Calculated properties

formula  symmetry  functional  remark  result
Cr5Ir4  I4/mmm  MACE-MPA-0 (machine-learned potential)  -  volume of the unit cell 237.6 Å³; number of atoms in the cell 18
wurtzite InAs  P63mc  BLYP  -  unit-cell volume (4 atoms) 127.5 Å³
Ra2Rh5B4  Fmmm  r2SCAN  -  conventional cell volume (Z = 4) 685.1 Å³
Yb2Ni12P7  P-6  HSE06  -  cell volume V 253.7 Å³; number of atoms in the cell 21
Nb3Ga4  Immm  SevenNet-0 (machine-learned potential)  -  unit cell volume (14 atoms) 233.1 Å³
Ru3Ga2B2  Cmmm  TM  -  cell volume V 158.0 Å³; number of atoms in the cell 14
Hf6Zn5Ga  Immm  r2SCAN  -  cell volume (24 atoms) 425.3 Å³
Sn2NiF6  P-3  rVV10  -  unit cell volume 123.0 Å³; number of formula units Z 1
Ni4Ag  C2/m  r2SCAN+rVV10  -  volume of the unit cell 118.2 Å³; number of formula units Z 2
LaAlSi  I41md  r2SCAN  -  unit cell volume (12 atoms) 275.2 Å³
Gd2MnCo2  Immm  PBEsol  not the ground state  volume of the unit cell 171.3 Å³; number of atoms in the cell 10
Pt3In7  Im-3m  r2SCAN  -  unit cell volume (Z = 4) 859.2 Å³